At the G₀W₀@HSE06 level, C2 Cu1 Mn1 O6 [#14] shows a minimum spin-conserving direct band gap (HSE06+G0W0) of 4.68 eV, an exchange splitting of the conduction band minimum from G0W0 on top of HSE06 of 0.00 eV, a bandgap from single-shot GW on top of HSE06 of 4.65 eV and a VBM spin splitting (G0W0, HSE06 starting point) of 0.00 eV.